Calculated properties

Within PBE, YTa2B6 (P6/mmm) is found to have a net magnetic moment μ of 0.00 μB/atom.